Calculated properties

Sc3Zr13 (space group Amm2) by DFT-r2SCAN → shortest Zr–Zr bond length 3.16 Å, Sc–Zr nearest-neighbor distance 3.18 Å